DFT results

Calculations on Ni8CuAg5 (Amm2) with PBEsol+DMFT yield an electronic specific heat coefficient C_el/T of 153.6 mJ/(mol K²).
Calculations on Ti2CoGa (F-43m) with PBEsol+DMFT yield an electronic specific heat coefficient C_el/T of 42.96 mJ/(mol K²).
Calculations on NbPdSi (Pnma) (+1% uniaxial strain along [100]) with PBEsol+DMFT yield an electronic specific heat coefficient C_el/T of 4.524 mJ/(mol K²).
With PBEsol+DMFT, we obtain for NbAu4 (I4/m) an electronic specific heat coefficient C_el/T of 15.185 mJ/(mol K²).
With PBEsol+DMFT, we obtain for Pt3Ni5 (I-4m2) (on the lattice of Pt3Pd5) an electronic specific heat coefficient C_el/T of 114.80 mJ/(mol K²).
With PBEsol+DMFT, we obtain for Ba2NiAl (R3m) an electronic specific heat coefficient C_el/T of 12.720 mJ/(mol K²).
Calculations on LaYIrPd (F-43m) with PBEsol+DMFT yield an electronic specific heat coefficient C_el/T of 5.364 mJ/(mol K²).
Measurements on Rh0.75Ru0.25 (alloy, Fm-3m) find a Sommerfeld coefficient of 4.385 mJ/(mol K²) (low-temperature specific heat). Calculations on RuRh3 (P63/mmc) with PBEsol+DMFT yield an electronic specific heat coefficient C_el/T of 17.176 mJ/(mol K²).
Calculations on V2Co3 (I4/mmm) (at 8 GPa) with PBEsol+DMFT yield an electronic specific heat coefficient C_el/T of 33.270 mJ/(mol K²).
With PBEsol+DMFT, we obtain for BaPd2Sn2 (C2/m) an electronic specific heat coefficient C_el/T of 6.405 mJ/(mol K²).
With PBEsol+DMFT, we obtain for NiPt2Te6 (R-3) an electronic specific heat coefficient C_el/T of 13.941 mJ/(mol K²).
With PBEsol+DMFT, we obtain for VAl2 (I4/mmm) (remark: not the ground state) an electronic specific heat coefficient C_el/T of 21.528 mJ/(mol K²).